Crystal; Symmetry; Functional; Result
Pr-Pd-In compound PrPdIn; P-62m; r²SCAN; "interband ε2 (3 eV) 16; interband ε2 (5 eV) 6.9"
Pt8Zn2Si; C2/m; r²SCAN; "interband ε2 (3 eV) 12; interband ε2 (5 eV) 6.7"
Y-Mg-Ga compound Y4MgGa3; P4/mmm; r²SCAN; "interband ε2 (3 eV) 15; interband ε2 (5 eV) 5.0"
Rh2GaAl; Pmma; r²SCAN; "interband ε2 (0.5 eV) 14; interband ε2 (0.75 eV) 20; interband ε2 (1 eV) 20; interband ε2 (1.25 eV) 18; interband ε2 (1.5 eV) 17; interband ε2 (2 eV) 13"